Formula, Symmetry, Method, Seebeck coefficient along a at zero doping and T = 900 K [μV K⁻¹], "Thermopower S (undoped, c direction, 900 K) [μV K⁻¹]"
rhombohedral BaCaTe2, "R-3m, No. 166", r²SCAN + spin-orbit coupling, -272, -258